DFT results

| Crystal | Space group | Case | Functional | Remark | Result |
|---|---|---|---|---|---|
| Cu3 S1 Te3 V1 | R3m, rhombohedral | Mg incorporated on the Cu sublattice (Mg_Cu), at the defect's most favorable μ limit | r2SCAN with HSE06 band edges | further charges may be stable | E_form (E_F at midgap) 1.59 eV |
| In3 N1 P2 | P3m1, trigonal | - | r2SCAN | - | cell volume per atom 22 Å³/atom |
| O4 Sn1 Sr2 | P4₂/ncm, tetragonal | [001] axis strained uniaxially by +1% | PBEsol | - | onset energy of strong light absorption (abs. coeff. 10/μm) 4.033 eV; 589 nm reflectivity 12.59 %; refractive index at a wavelength of 589 nm 2.100; extinction coefficient at 589 nm 0.000; refractive index at a wavelength of 193 nm 2.260; extinction coefficient at 193 nm 0.951 |
| Ga1 Sb3 Zr2 | P4̄m2, tetragonal | - | r2SCAN+rVV10 | - | electronic DOS in a window of about ±0.4 eV centered on the Fermi energy 0.343 states/eV per atom |
| corundum-type Mg₄Ta₂O₉ | P3̄c1, trigonal | Mg monovacancy (V_Mg), 4d (1/3, 2/3, z) with z = 0.02, growth limit where the defect's ΔH_f is lowest | r2SCAN with HSE06 band edges | - | E_f(q = +2, E_F = E_VBM) 3.22 eV; E_f(q = +1, E_F = E_VBM) 4.07 eV; E_f(q = -1, E_F = E_VBM) 5.78 eV; E_f(q = -2, E_F = E_VBM) 7.41 eV |
| In1 Pd2 Pt6 | P4₂/mnm, tetragonal | - | r2SCAN | - | mean Bader effective charge Q_B of Pd 0.01 e; mean Bader effective charge Q_B of Pt -0.19 e; mean Bader effective charge Q_B of In 1.10 e |
| ZrAl8C7 | R-3m | (10-11) surface, ending in Al over C, Al, C, Al, C, Al, C, Al, C, Al and C | r2SCAN | - | work function 4.7 eV |
| P2₁3 ZrOS(110) on a F4̄3m GaAs(110) substrate | - | - | r2SCAN+rVV10 with HSE06 band edges | - | band offset VBM(ZrOS) − VBM(GaAs) -2.03 eV; band offset CBM(ZrOS) − CBM(GaAs) 0.143 eV |
| Cs2 Ga1 Lu1 O4(11̄1) surface | P1, triclinic | - | r2SCAN | - | γ_surf 0.7 J/m^2 |
| ordered MgSn₀.₅Ge₀.₅N₂ | Pmn2₁, orthorhombic | Al incorporated on the Mg sublattice (Al_Mg), in equilibrium with the host's decomposition products | r2SCAN with HSE06 band edges | - | E_f(q = +1, E_F = E_VBM) -1.42 eV; E_f(q = 0, E_F = E_VBM) 1.28 eV |
| glassy hafnium aluminum silicon oxide (Al/(Hf+Al+Si) = 0.19, Si/(Hf+Al+Si) = 0.07) | - | - | r2SCAN+rVV10 | a learned potential made the glass | average BEC of Al 3.04 e; average BEC of Hf 4.92 e; average BEC of O -2.34 e; average BEC of Si 3.56 e |
| Ac1 Cl1 Cr1 O4 | C2/m, monoclinic | - | HSE06 | - | computed smallest valence-to-conduction band separation at the same k-point 3.26 eV; computed band gap with SOC 3.04 eV; computed lowest direct energy gap with spin–orbit effects 3.25 eV |